{"formula": "Tl2SBr3Cl3", "sg": "Fmm2", "xc": "PBEsol", "remark": "doubtful: the cell and its end members may not have kept one structure", "energy of mixing from Tl2SCl6 and Tl2SBr6 in the Fm-3m structure [meV/atom]": 2.810}